At the DFT (PBE) level, CdPbSe2 (P-4m2) shows a unit cell volume of 139.7 Å³, a number of atoms in the cell of 4 and a volume per atom of 34.94 Å³.
At the r2SCAN+rVV10 level, Ba2Mn4SbP3 (P4mm) shows a cell volume V of 224.7 Å³, a number of atoms in the cell of 10 and a volume per atom of 22.47 Å³.
According to r2SCAN meta-GGA, Li10Se4S (R-3m) has a volume of the conventional unit cell (hexagonal axes) of 781.2 Å³ and a number of formula units Z of 3.
According to GFN1-xTB (tight binding), InGa2ScN4 (P-42m) has a cell volume V of 95.38 Å³ and a number of formula units Z of 1.
According to MS0, HfNi2Si2 (Fmmm) has a unit cell volume of 263.6 Å³ and a number of atoms in the cell of 20.
At the rev-vdW-DF2 level, CS2 (Pa-3) shows a cell volume of 311.9 Å³ and a number of atoms in the cell of 12.
According to HSE06+D3, BaPb7Ti12O32 (Cm) has a unit-cell volume of 1401 Å³ and a number of atoms in the cell of 104.
At the DFT (PBEsol) level, Fe3Pt4Si (I4/mmm) shows a volume of the conventional unit cell of 215.3 Å³, a number of atoms in the cell of 16 and a volume per atom of 13.46 Å³.
According to DFT-LDA, Hg7O3Cl2 (Pbcm) (remark: doubtful: it relaxed to a cell whose proportions differ from the given one's by over 8%) has a unit cell volume (48 atoms) of 1006 Å³.
According to r2SCAN meta-GGA, TaW3Ru2 (Cmmm) has a unit cell volume (Z = 2) of 185.8 Å³.
At the PET-OMAD-S (machine-learned potential) level, caesium silver indium chloride double perovskite shows a unit cell volume (40 atoms) of 1119 Å³.
At the r2SCAN meta-GGA level, ScNi2In (Fm-3m) shows a volume of the conventional unit cell (Z = 4) of 240.8 Å³ and a volume per atom of 15.05 Å³.